{"compound": "orthorhombic BeHg3TeS3", "space_group": "Amm2", "method": "PET-OMat-S (machine-learned potential)", "volume [Å³/atom]": 25.7}
{"compound": "orthorhombic Ag2FeSnS4", "space_group": "Fmm2", "system": "substitutional Bi impurity at the Sn site (Bi(Sn)), 1 of 4 replaced", "method": "PBEsol+U", "remark": "doubtful: the moment doesn't fit the electron count, so bands are partly filled on this k-mesh", "total spin moment m_s of the cell [μB]": 0.770, "maximum site-projected spin moment [μB]": 3.570}
{"compound": "Ti2NbFe5B2", "space_group": "P4/mbm", "method": "DFT (r2SCAN)", "electronic density of states at the Fermi level N(E_F) [per eV per atom]": 0.42}
{"compound": "tetragonal Y2BiThO4", "space_group": "P4/mmm", "method": "r²SCAN, from the optical spectrum", "free-carrier plasma energy [eV]": 3.96}
{"compound": "CuF3", "space_group": "C2/m", "system": "sheet, 1 layer", "method": "rVV10", "energy of cleavage [J m⁻²]": 0.23}
{"compound": "tetragonal RhCu", "space_group": "P4/mmm", "method": "hybrid DFT (HSE06)", "density of states within about 0.2 eV of the Fermi energy [states/eV per atom]": 0.593, "degree of spin polarisation around E_F [%]": -55.19, "maximum site-projected spin moment [μB]": 1.163}
{"compound": "Im-3m tungsten(110)/Fd-3m silicon(110)", "method": "r²SCAN+rVV10", "minimum distance across the interface d_min [Å]": 2.42, "interface dipole potential [eV]": 0.247}
{"compound": "alpha-LiAlH4", "space_group": "P21/c", "method": "DFT (r2SCAN)", "maximum phonon frequency [cm^-1]": 1927, "highest Γ-point LO phonon wavenumber [cm^-1]": 1923, "arithmetic mean of the phonon frequencies [cm^-1]": 775, "Debye temperature from the mean phonon frequency [K]": 1487, "largest gap in the phonon spectrum [cm^-1]": 704, "ZPVE [meV/atom]": 144.1}
{"compound": "F-43m NdPdBi(110) on C2/m BiSe2(100)", "method": "r²SCAN+rVV10", "interface separation energy [J m⁻²]": 1.62, "minimum distance across the interface d_min [Å]": 2.63, "interface dipole potential [eV]": -1.72}
{"compound": "rhombohedral BaZn(SeO4)2", "space_group": "R-3", "system": "holes", "method": "HSE06 with spin–orbit coupling", "S (600 K, doping 1e+18 cm⁻³) [μV/K]": 849, "S (600 K, doping 1e+19 cm⁻³) [μV/K]": 650, "S (600 K, doping 1e+20 cm⁻³) [μV/K]": 452, "S (600 K, doping 1e+21 cm⁻³) [μV/K]": 256}
{"compound": "orthorhombic TlBa2LaCu2O7", "space_group": "Pmm2", "method": "DFT (r2SCAN)", "elastic stiffness constant C11 [GPa]": 201, "elastic stiffness constant C12 [GPa]": 69.5, "elastic stiffness constant C13 [GPa]": 92.7, "elastic stiffness constant C22 [GPa]": 157, "elastic stiffness constant C23 [GPa]": 65.5, "elastic stiffness constant C33 [GPa]": 188}
{"compound": "Zn0.5Cd0.5S0.8125Te0.1875/GaAs0.1875P0.375Sb0.4375 on Ge(110)", "method": "HSE06 with spin–orbit coupling", "remark": "this method failed a lab check: barrier for electrons", "CBM of GaAs0.1875P0.375Sb0.4375 relative to Zn0.5Cd0.5S0.8125Te0.1875 [eV]": 0.415}